DFT results

When manganese on the copper site (site 1 of 2) in enargite-type copper thiophosphate (sublattice concentration 1/12) is calculated with HSE06 hybrid DFT, the calculated largest energy gap near the Fermi level is 1.224 eV, the calculated E$_{gap}$ (HOMO-LUMO) is 0.482 eV, the total magnetization of the cell is 4 μ_B and the largest single-site spin moment (m$_{max}$) is 4.095 μ_B.
We ran HSE06 hybrid DFT on ordered In$_{0.6}$Ga$_{0.4}$N (#8) and found that its calculated largest energy gap near the Fermi level is 1.004 eV and its calculated E$_{gap}$ (HOMO-LUMO) is 1.004 eV.
When ordered Sr$_{0.5}$Ca$_{0.5}$TiO$_{3}$ (#121) is calculated with HSEsol, the calculated largest energy gap near the Fermi level is 3.554 eV and the calculated E$_{gap}$ (HOMO-LUMO) is 3.554 eV.
When Sn substituting for Au in AuPO4 (C2/c) (1 in 6) is calculated with HSE06 hybrid DFT, the calculated largest energy gap near the Fermi level is 2.348 eV, the calculated E$_{gap}$ (HOMO-LUMO) is 2.348 eV, the total magnetization of the cell is 1 μ_B and the largest single-site spin moment (m$_{max}$) is 0.534 μ_B.
We ran HSE06 hybrid DFT on Au$_{3}$Bi$_{4}$La$_{3}$ (#220) and found that its calculated largest energy gap near the Fermi level is 0.756 eV and its calculated E$_{gap}$ (HOMO-LUMO) is 0.756 eV.
When the neutral cadmium self-interstitial in Cd$_{4}$F$_{6}$O (#137) (calculated in a cell of 44 atoms) is calculated with MS-B86bl, the calculated largest energy gap near the Fermi level is 1.688 eV and the calculated E$_{gap}$ (HOMO-LUMO) is 0.393 eV.
When GeS$_{2}$ (germanium disulfide) (#137) is calculated with evGW0@r²SCAN, the calculated largest energy gap near the Fermi level is 2.921 eV and the calculated E$_{gap}$ (HOMO-LUMO) is 2.921 eV. In experiments on GeS2 (phase not stated), the band gap is 3.4 eV.
We ran EV93 on the neutral cadmium vacancy (site 2 of 5) in Cd$_{5}$MgSTe$_{5}$ (#156) (calculated in a cell of 36 atoms) (remark: doubtful: the moment doesn't fit the electron count, so bands are partly filled on this k-mesh) and found that its calculated largest energy gap near the Fermi level is 1.158 eV and its calculated E$_{gap}$ (HOMO-LUMO) is 0.000 eV.